Calculations on rhombohedral Mg1 Se2 Zn1 (space group R-3m) with PBEsol on HSE06 bands with spin–orbit coupling yield a hole mobility perpendicular to the c axis at 300 K of 16.73 cm²/Vs, a hole mobility along the c axis at 300 K of 6.551 cm²/Vs, a mean mobility of holes parallel to the strained plane at 300 K of 16.73 cm²/Vs and an out-of-plane hole mobility at 300 K (normal to the strain plane) of 6.551 cm²/Vs. Calculations on rhombohedral Ga1 In1 N2 (space group R-3m) with PBEsol on HSE06 bands with spin–orbit coupling yield a hole mobility perpendicular to the c axis at 300 K of 58.53 cm²/Vs, a hole mobility along the c axis at 300 K of 111.2 cm²/Vs, a mean mobility of holes parallel to the strained plane at 300 K of 58.53 cm²/Vs and an out-of-plane hole mobility at 300 K (normal to the strain plane) of 111.2 cm²/Vs. Calculations on trigonal Ga1 Ge1 H1 Sr1 (space group P3m1) with PBEsol on HSE06 bands with spin–orbit coupling yield a hole mobility perpendicular to the c axis at 300 K of 429.5 cm²/Vs, a hole mobility along the c axis at 300 K of 214.0 cm²/Vs, a mean mobility of holes parallel to the strained plane at 300 K of 429.5 cm²/Vs and an out-of-plane hole mobility at 300 K (normal to the strain plane) of 214.0 cm²/Vs.